{"formula": "Cs2BaTe2O8", "sg": "Cm", "xc": "diffusion Monte Carlo on cohesion (with LDA's fixed nodes, against r2SCAN)", "DMC correction to E_coh [eV/atom]": -0.20}
{"formula": "BaNa₂SiS₄", "sg": "No. 121", "xc": "diffusion Monte Carlo on cohesion (with LDA's fixed nodes, against r2SCAN)", "DMC correction to E_coh [eV/atom]": 0.02}
{"formula": "Ca₂Ba₂Sb₂O", "sg": "No. 139", "xc": "diffusion Monte Carlo on cohesion (with LDA's fixed nodes, against r2SCAN+rVV10)", "DMC correction to E_coh [eV/atom]": -0.39}